According to PET-OMat-S (machine-learned potential), MnPt$_{6}$In (#123) has a volume of the unit cell (Z = 1) of 126.7 Å³. At the SevenNet-l3i5 (machine-learned potential) level, Mo$_{2}$Co$_{5}$Ni (#38) shows a volume of the unit cell (Z = 2) of 185.8 Å³. According to r2SCAN+rVV10, BiSn$_{2}$O$_{6}$ (#136) has a volume of the unit cell of 235.3 Å³ and a number of formula units Z of 2. According to SevenNet-0 (machine-learned potential), Ba$_{2}$PbSn$_{3}$O$_{9}$ (#123) has a volume of the unit cell (15 atoms) of 217.2 Å³. At the r²SCAN level, HCoO2 (R-3m) shows a volume of the unit cell (hexagonal axes) of 90.72 Å³ and a number of formula units Z of 3. At the HSE level, AlGaGe$_{4}$Sb$_{2}$ (#82) shows a volume of the unit cell of 421.0 Å³ and a number of formula units Z of 2. According to PET-OMAD-S (machine-learned potential), FeSbS (#14) has a volume of the unit cell (12 atoms) of 191.6 Å³ and a volume per atom of 15.97 Å³. According to GGA-PBEsol, NaNbWO$_{6}$ (#113) has a volume of the unit cell of 224.5 Å³, a number of formula units Z of 2 and a volume per atom of 12.47 Å³. According to GFN1-xTB (tight binding), TaSi$_{7}$C$_{8}$ (#160) has a volume of the unit cell (hexagonal axes) of 557.0 Å³, a number of atoms in the cell of 48 and a volume per atom of 11.60 Å³. According to r2SCAN+D3(BJ), CaZnAsI (#166) has a volume of the unit cell (hexagonal axes, 24 atoms) of 650.6 Å³. At the GGA-PBEsol level, MnPtCoNi$_{5}$ (#47) shows a volume of the unit cell of 90.06 Å³ and a number of formula units Z of 1. According to RPBE, HfNbO4 (P-4m2) has a volume of the unit cell (Z = 1) of 68.06 Å³ and a volume per atom of 11.34 Å³.